formula  symmetry  case  functional  remark  result
Ca5InGa2  I4/mcm  -  DFT-r2SCAN  metallic, and in good metals electrons carry most of the heat  Pugh's ductility index (B/G) 1.58; longitudinal sound velocity v_L 4.37 km s⁻¹; transverse elastic wave velocity v_t 2.56 km s⁻¹; mean acoustic wave velocity 2.84 km s⁻¹; Debye temp. 271 K; minimal lattice thermal conductivity (k_min) 0.54 W/(m·K)
Mo4CoGaSe8  F-43m  -  DFT-r2SCAN  -  DOS near E_F (about ±0.4 eV) 0.322 states/eV per atom; near-E_F spin polarization -84.60 %; maximum site-projected spin moment 1.325 μ_B
Dy2HfS5  Pnma  for T = 300 K  DFT-r2SCAN  -  50% quantile of the κ_L-weighted phonon frequency distribution 41 cm^-1; 90% quantile of the κ_L-weighted phonon frequency distribution 106 cm^-1
Hf2TiCu  P4/mmm  -  DFT-r2SCAN  -  color coordinate L* 83; CIELAB a* (+ red, − green) 1; yellowness (b*) 10; CIELAB chroma C* 10
Li2CePuCl8  P2/m  -  r2SCAN+U  -  magnetization M 0.5 μ_B/atom
CaBi2O5  Cmcm  -  HSE06 with spin–orbit coupling  -  σ/τ at zero doping and T = 300 K 220 ×10¹⁸ per Ω m s; σ/τ at zero doping and T = 600 K 220 ×10¹⁸ per Ω m s; σ/τ at zero doping and T = 900 K 220 ×10¹⁸ per Ω m s
PtAsS4  C2/m  -  r2SCAN+rVV10  -  F_vib(50 K) 41 meV per atom; F_vib(100 K) 38 meV per atom; F_vib(200 K) 24 meV per atom; F_vib(298 K) 1 meV per atom; F_vib(600 K) -114 meV per atom; F_vib(1000 K) -324 meV per atom
TlHgAsS3  Cmce  -  r2SCAN+rVV10  -  hole effective mass along [100] 0.93 m₀; effective mass of holes in the c direction 1.9 m₀; effective mass of holes in the b direction 2.6 m₀
SrAl2SnS6  C2/c  -  r2SCAN+rVV10  -  stiffness coefficient c46 9.3 GPa
MgWN2  R3m  -  a learned potential, quasi-harmonic to first order, on a structure that the potential relaxed and DFT didn't  -  linear thermal expansion coefficient α_c at 300 K calculated with a machine learning interatomic potential 5.3 10⁻⁶/K
Sr2Sc2O5  P4/mmm  -1.5% (100) biaxial strain  DD-r2SCANH  -  computed direct gap E_g,dir 4.572 eV
junction between InP0.5As0.5 and Al0.125In0.875As on a (001) InP substrate  -  -  HSE06 with spin–orbit coupling  -  CBO (Al0.125In0.875As − InP0.5As0.5) -0.0618 eV; VBO (InP0.5As0.5 − Al0.125In0.875As) -0.173 eV; computed energy gap of InP0.5As0.5 0.834 eV; computed energy gap of Al0.125In0.875As 0.600 eV
Co2PdSe4  Fd-3m  -  DFT-r2SCAN  -  ⟨V_Bader⟩(Co) 10.4 Å3; ⟨V_Bader⟩(Pd) 20.9 Å3; ⟨V_Bader⟩(Se) 21.4 Å3
telluronevskite (Bi3TeSe2)  -  -  r2SCAN+rVV10  -  400–700 nm absorption cross section per volume of a sphere in water in the small-particle limit 7.0 μm²/μm³; 700–1350 nm absorption cross section per volume of a sphere in water in the small-particle limit 2.3 μm²/μm³
TbTmGeCl2  P3m1  -  r2SCAN+rVV10  -  in-plane electron effective mass m*_ab 0.21 m₀; m_e* along c 0.97 m₀
Pt2CuGe  Cmcm  -  DFT-r2SCAN  -  unscreened Drude ħω_p 6.32 eV; minimum principal-axis bare plasma energy ħω_p,min 5.52 eV; energy of the lowest-lying plasmon 14.67 eV; −ε_1/ε_2 at 633 nm 0.35; solar absorptivity of the opaque material 35 %; visible transmittance T_vis at a film thickness of 10 nm 27 %